BaRuIrSi$_2$ in I-4m2 | r²SCAN | interband contribution to ε$_2$ at 0.5 eV 14 | interband contribution to ε$_2$ at 0.75 eV 8.1 | interband contribution to ε$_2$ at 1 eV 7.6 | interband contribution to ε$_2$ at 1.25 eV 14 | interband contribution to ε$_2$ at 1.5 eV 21 | interband contribution to ε$_2$ at 2 eV 12
Sc2GaSn3 in I41/amd | r²SCAN | distance between the nearest gallium and tin atoms 2.94 Å | distance between the nearest scandium and tin atoms 2.97 Å